Simulation summary

Crystal; Space group; Functional; Remark; Result
Ti6PtC4; Cmcm; r2SCAN; -; "unit cell volume 528.0 Å³; number of formula units Z 4"
Hf5Mn4Pt; P4/mmm; r2SCAN; -; "unit cell volume 167.5 Å³; number of formula units Z 1"
WTaSe4; P-6m2; rev-vdW-DF2; -; unit cell volume (6 atoms) 128.0 Å³
NbCu2CoAl2; Pmma; PET-MAD-S 1.6 (machine-learned potential); -; "unit cell volume 156.8 Å³; number of formula units Z 2"
MnZrO3; R3c; PBE; -; "unit cell volume (hexagonal axes) 369.3 Å³; number of formula units Z 6; volume per atom 12.31 Å³"
LiFe6Ge4; R-3m; PBE; -; "unit cell volume (hexagonal axes) 427.3 Å³; number of formula units Z 3"
RbGeH3; Pnma; r2SCAN; -; "unit cell volume 373.4 Å³; number of atoms in the cell 20"
Rh2Sb; Fm-3m; r2SCAN; -; unit cell volume (12 atoms) 215.4 Å³
α-CdSO4; Pmn2_1; r2SCAN+D3(BJ); -; "unit cell volume (Z = 2) 144.5 Å³; volume per atom 12.05 Å³"
Fe3Ru4Ga; Im-3m; r2SCAN; -; unit cell volume (Z = 2) 209.0 Å³
ZnWN2; P63/mmc; r2SCAN; -; "unit cell volume (8 atoms) 79.44 Å³; volume per atom 9.930 Å³"
B2 CoSi; -; r2SCAN; -; "unit cell volume 21.10 Å³; number of atoms in the cell 2"
Hg3NBr3; Pm; HSE06; -; unit cell volume (Z = 1) 194.8 Å³
RhIr5Al6; Cmmm; r2SCAN; -; "unit cell volume 321.1 Å³; number of atoms in the cell 24"
GeVTe3; R-3; r2SCAN+rVV10; -; unit cell volume (hexagonal axes, Z = 6) 845.7 Å³
Ba2ZrTiO6; Fm-3m; PBEsol; -; "unit cell volume 544.1 Å³; number of formula units Z 4; volume per atom 13.60 Å³"
Cd4MgS4Te; Imm2; PBEsol; -; "unit cell volume 519.8 Å³; number of formula units Z 2"
Ge3As4; P-43m; LDA; -; "unit cell volume 155.0 Å³; number of atoms in the cell 7"
NaTlSb2S4; C2/m; PET-OMAD-S (machine-learned potential); -; unit cell volume (Z = 2) 382.0 Å³
Pr4CoBr5; C2/m; r2SCAN+rVV10; -; "unit cell volume 632.4 Å³; number of atoms in the cell 20"
ordered Zn0.75Hg0.25Te; P-43m; Stillinger-Weber (force field); -; unit cell volume (8 atoms) 236.9 Å³
monoclinic RbTaO3; -; r2SCAN+rVV10; -; "unit cell volume 656.8 Å³; number of atoms in the cell 40"
Ti2Mn3Al; P6_3/mmc; r2SCAN; -; "unit cell volume 175.7 Å³; number of atoms in the cell 12"
PdAgO2; P6_3/mmc; r2SCAN+rVV10; -; "unit cell volume 106.0 Å³; number of atoms in the cell 8"
Sc5Ni; C2/m; r2SCAN; -; unit cell volume (Z = 2) 261.8 Å³
ordered Sc2Al0.5In0.5Si2; P4/m; PET-MAD-S 1.6 (machine-learned potential); -; unit cell volume (10 atoms) 181.2 Å³
Zn3Al7; C2/m; r2SCAN; -; "unit cell volume (Z = 2) 312.4 Å³; volume per atom 15.62 Å³"
MnNbP2; P-3m1; PBE; -; unit cell volume (Z = 1) 57.72 Å³
ScPdF6; P-1; PBEsol; -; "unit cell volume 112.1 Å³; number of formula units Z 1"
Lu2ScInGaN5; Imm2; HSE06; -; "unit cell volume 241.3 Å³; number of atoms in the cell 20"
CaRhPdGe2; I-4m2; r2SCAN; -; "unit cell volume 181.7 Å³; number of formula units Z 2"
RbCdSbBr3Cl3; P1; PET-OMat-S+D3(BJ) (machine-learned potential); doubtful: it relaxed to a cell whose proportions differ from the given one's by over 8%; unit cell volume (9 atoms) 299.3 Å³